First-principles data

Q: What does r²SCAN with spin–orbit coupling give for p-type carriers in Th₂N₂S (P3̄m1, trigonal)?
A: The 900 K Seebeck coefficient when doped to 1e+18 carriers per cubic centimeter is 734 μV/K, the 900 K Seebeck coefficient when doped to 1e+19 carriers per cubic centimeter is 536 μV/K, the 900 K Seebeck coefficient when doped to 1e+20 carriers per cubic centimeter is 337 μV/K and the 900 K Seebeck coefficient when doped to 1e+21 carriers per cubic centimeter is 141 μV/K.

Task: estimate the PBEsol result for Na₃Sr₃Sb₂Bi (P6̄2m, hexagonal).
Answer: effective mass of electrons 0.09 m_0

Task: estimate the MS1 result for Mg₂HfZrN₄ (P2/m, monoclinic) (under biaxial strain of +2.4% in the (010) plane).
Answer: energy relative to the unstrained structure 16.39 meV atom⁻¹ and direction-averaged in-plane stress σip (positive for tension) 9.871 GPa

Task: estimate the r²SCAN+U result for CaV2O4 (P21/m).
Answer: 3d-projected electron count per V site in the occupied bands 3.2, V 3d-band center vs. VBM (occupied states) -2.52 eV, 2p-projected electron count per O site in the occupied bands 5.1 and O 2p-band center vs. VBM (occupied states) -4.31 eV

Task: estimate the r²SCAN+rVV10 result for CoFeSe2 (P-4m2).
Answer: energy above hull (E_hull) 36 meV atom⁻¹, cohesive energy Ec 4.15 eV/atom and mass density 5.59 g/cm3

Q: What does HSE06 with spin–orbit coupling give for HfZrTiNi₂Pd₂As₄ (Pm, monoclinic)?
A: The intrinsic thermopower along the most conductive direction at 300 K is 8 μV/K, the intrinsic thermopower along the most conductive direction at 600 K is 20 μV/K, the intrinsic thermopower along the most conductive direction at 900 K is 29 μV/K, the intrinsic S at T = 300 K along the principal axis with the second-largest σ is -10 μV/K, the intrinsic S at T = 600 K along the principal axis with the second-largest σ is -36 μV/K and the intrinsic S at T = 900 K along the principal axis with the second-largest σ is -55 μV/K.

Task: estimate the r²SCAN result for La₃Au₄In₂ (C2/m, monoclinic).
Answer: shear modulus 21.6 GPa, tensile modulus 59.1 GPa, Poisson's coefficient ν 0.37, mass density 10.5 g/cm3, hydrostatic bulk modulus 71.3 GPa and universal anisotropy factor AU 1.5

Q: What does r²SCAN+rVV10 give for Hf₃Te₄ (P6₃/m, hexagonal)?
A: The avg. Bader charge (Hf) is 1.49 e and the avg. Bader charge (Te) is -1.12 e.

Task: estimate the r²SCAN result for Sr5Ca2Sn3N2 (Cmmm).
Answer: DOS at the Fermi level 0.097 per eV per atom

Q: What does r²SCAN+rVV10 give for Pb2InNpCl8 (P2/m)?
A: The energy above hull (E_hull) is 101 meV atom⁻¹, the cohesive energy Ec is 3.67 eV/atom, the mass density is 4.59 g/cm3 and the energy of formation including the spin-orbit interaction is -1.575 eV/atom.

Task: estimate the r²SCAN result for Cm4VO4Se4 (C2/m).
Answer: average QTAIM atomic volume of Cm 18.3 Å3, mean Bader basin volume V_Bader of V 9.0 Å3, mean Bader basin volume V_Bader of O 11.8 Å3 and mean Bader basin volume V_Bader of Se 33.1 Å3

Task: estimate the r²SCAN result for Ba₂GeSi₃O₁₀ (P2₁, monoclinic).
Answer: V/N 15 A^3/atom